First-principles data

At the DFT-r2SCAN level, Pt5Ge (space group P-1) shows a mean Pt Bader volume of 16.2 Å^3 and a mean Ge Bader volume of 11.2 Å^3. According to DFT-r2SCAN, V5Mo4Rh (space group P4/mmm) has a mean V Bader volume of 10.5 Å^3, a mean Mo Bader volume of 17.6 Å^3 and a mean Rh Bader volume of 18.7 Å^3.